Calculated properties

Compound & Space group & System & Theory & Remark & Result & experiment \\
\hline
hafnium(IV) silicate (HfSiO₄) & I4₁/amd, tetragonal & aluminum–nitrogen complex (Al_{Si}–N_{O}) & DFT-HSE06 & the host may rearrange around Al_Si–N_O(+2) & (3+/2+) charge transition level above the VBM 2.02 eV; (3+/2+) charge transition level below the CBM 5.22 eV; (2+/1-) charge transition level above the VBM 2.23 eV; (2+/1-) charge transition level below the CBM 5.01 eV & - \\
Y₈As₃PS₃ & R3̄m, rhombohedral & - & DFT-r2SCAN & - & absorption cross section per unit volume of a small sphere in water from 400 to 700 nm 17 μm²/μm³; absorption cross section per unit volume of a small sphere in water from 700 to 1350 nm 16 μm²/μm³ & - \\
rhombohedral perovskite lanthanum gallium oxide & - & - & DFT-r2SCAN & - & energy above the convex hull 0.0 meV per atom; cohesive energy 6.02 eV per atom; mass density 7.23 g cm⁻³ & LaGaO3 (perovskite, Pnma): density = 7.208 g/cm³ (from unit-cell volume) \\
Zr(PO₄)F & C2/c, monoclinic & antisite fluorine on the oxygen sublattice, frac. coords [0.16, 0.01, 0.41], Wyckoff symbol 8f & r²SCAN with HSE06 band edges & - & (1+/1-) charge transition level above the VBM 4.48 eV; (1+/1-) charge transition level below the CBM 1.65 eV & - \\
SrBi₂O₄ & C2/m, monoclinic & tin dopant on a bismuth site, Wyckoff position 4i (0.42, 0, 0.73) & r²SCAN+rVV10 with HSE06 band edges & - & emission FWHM at 300 K for electron capture in charge state 0 0.55 eV & - \\
K₄SiGeP₄ & I222, orthorhombic & -1% uniaxial deformation along [001] & DFT-PBEsol & - & energy relative to the unstrained structure 0.355 meV per atom; uniaxial stress σ (positive in tension) -0.423 GPa & - \\
F-43m GaAs(110) on P42/mnm SnO2(100) & - & - & r²SCAN+rVV10 & - & work of interfacial separation 0.86 J m⁻²; minimum interfacial distance 1.87 Å; interface dipole -0.91 eV & - \\
Ga2Al2PAs3 & Cm & neutral As vacancy (site 4 of 4), 32-atom cell, from the pure elements & DFT-HSE06 & doubtful: it includes the strain energy of another functional's geometry & formation enthalpy 4.30 eV & - \\
RbBPh4 (C₂₄H₂₀BRb) & I4̄2m, tetragonal & valence-band holes & HSE06 + spin-orbit coupling & The holes are so heavy that they may hop rather than move in bands, which the calculation assumes & maximum S²σ/τ at 300 K 7.3 ×10¹⁰ W/(m K² s); maximum S²σ/τ at 600 K 5.9 ×10¹⁰ W/(m K² s); maximum S²σ/τ at 900 K 5.1 ×10¹⁰ W/(m K² s) & - \\
rock-salt terbium monosulfide & - & - & DFT-r2SCAN & - & minimum plasma frequency over polarization directions 7.06 eV; median-to-maximum ratio of the plasma frequencies along the three principal axes 1; integrated solar absorptance A_sol of an optically flat surface 19 %; visible light transmittance of a film 10 nm thick 78 %; −ε1/ε2 at 633 nm 4.96; reflectance at 633 nm 88 % & - \\
Li₃Mn₂Cl₈ & C2/m, monoclinic & - & r²SCAN+U+rVV10 & - & E_f -1.68 eV per atom & - \\
Sc₂CoAl₄Ge₂ & I4/mmm, tetragonal & - & DFT-r2SCAN & - & ħω_p 3.0 eV; root mean square electron velocity on the Fermi surface 0.52 ×10⁶ m/s; logarithmic average phonon frequency ω_log 23 meV; coupling-weighted RMS phonon energy 25 meV; product λ⟨ω²⟩ of electron-phonon coupling strength and mean-square phonon energy 110 meV²; phonon energy ħω where cumulative λ(ω) reaches λ/2 24 meV & - \\
GaAlN₂ & P3m1, trigonal & - & DFT-HSE06 & - & magnetic moment per atom 0.00 μB per atom & - \\
BiZr/a-Al₂O₃ interface & - & - & r²SCAN with HSE06 band edges & a learned potential made the glass; doubtful & ΦBp 4.33 eV & - \\
SrRuO₄ & I4₁/a, tetragonal & temperature: 300 K & DFT-r2SCAN & - & lattice thermal conductivity along the a axis within a single 100 nm grain 1.6 W/(m K); lattice thermal conductivity along the b axis within a single 100 nm grain 1.6 W/(m K); κL ∥ c (within one 100 nm grain) 1.5 W/(m K) & - \\
amorphous (In₂O₃)₀.₆₆₇(HfO₂)₀.₃₃₃ & - & - & r²SCAN+rVV10 & a learned potential made the glass & ρ 7.37 g cm⁻³ & - \\